Simulation summary

Rb3Na2TlBi2 [P3m1] by r²SCAN+rVV10 → energy above the convex hull 45 meV per atom, E_coh per atom 1.93 eV atom⁻¹, mass density 4.82 g/cm^3, DFT+SOC formation energy -0.399 eV atom⁻¹